r²SCAN gives Rh₃TiLa₂As₄ [P4̄m2] an energy above hull of 104 meV/atom, a cohesive energy of 5.14 eV/atom, a states at Fermi level of 0.28 per eV per atom, an unenhanced Sommerfeld coefficient of 6.7 mJ/(mol K²) and a density of 8.11 g/cm³.

r²SCAN predicts that Ga₂Ag₃Mg₂ [C2/m] has an energy above hull of 37 meV/atom, a cohesive energy of 2.63 eV/atom, a states at Fermi level of 0.24 per eV per atom, an unenhanced Sommerfeld coefficient of 3.92 mJ/(mol K²) and a density of 6.52 g/cm³.

r²SCAN gives PdRuCr₄ [F4̄3m] an energy above hull of 307 meV/atom, a cohesive energy of 3.80 eV/atom, a states at Fermi level of 0.53 per eV per atom, an unenhanced Sommerfeld coefficient of 7.50 mJ/(mol K²) and a density of 9.37 g/cm³.

r²SCAN predicts that In₄PtRhY₂ [Amm2] has an energy above hull of 17 meV/atom, a cohesive energy of 4.43 eV/atom, a states at Fermi level of 0.52 per eV per atom, an unenhanced Sommerfeld coefficient of 9.84 mJ/(mol K²), a density of 8.88 g/cm³ and a formation energy with spin-orbit coupling of -0.805 eV/atom.

r²SCAN gives Sn₃AuAs₂ [Immm] an energy above hull of 44 meV/atom, a cohesive energy of 3.21 eV/atom, a states at Fermi level of 0.43 per eV per atom, an unenhanced Sommerfeld coefficient of 6.06 mJ/(mol K²), a density of 8.28 g/cm³ and a formation energy with spin-orbit coupling of -0.049 eV/atom.

r²SCAN gives Zr₃HfSc₂N₆ [C2/m] an energy above hull of 10 meV/atom, a cohesive energy of 7.07 eV/atom, a states at Fermi level of 0.26 per eV per atom, an unenhanced Sommerfeld coefficient of 7.4 mJ/(mol K²), a density of 7.39 g/cm³ and a formation energy with spin-orbit coupling of -2.050 eV/atom.

r²SCAN gives PrZn5 [P6/mmm] an energy above hull of 0.0 meV/atom, a states at Fermi level of 0.33 per eV per atom, an unenhanced Sommerfeld coefficient of 4.68 mJ/(mol K²) and a density of 7.43 g/cm³.

r²SCAN predicts that AlZr₃Hf₃Sb₂ [P6̄2m] has an energy above hull of 95 meV/atom, a cohesive energy of 5.53 eV/atom, a states at Fermi level of 0.27 per eV per atom, an unenhanced Sommerfeld coefficient of 5.67 mJ/(mol K²), a density of 9.12 g/cm³ and a formation energy with spin-orbit coupling of -0.546 eV/atom.